Computed values

Q: What does DFT (LDA) give for CdMg3Te4 (Pmm2)?
A: The mean electron mass is 0.15 electron masses.

Q: What does DFT-r2SCAN give for HfNbMo (I4mm) (remark: elastically unstable)?
A: The elastic constant (C11) is 273 GPa, the elastic constant (C12) is 112 GPa, the elastic constant (C13) is 108 GPa, the elastic constant (C33) is 257 GPa, the elastic constant (C44) is -3.8 GPa and the elastic constant (C66) is 3.0 GPa.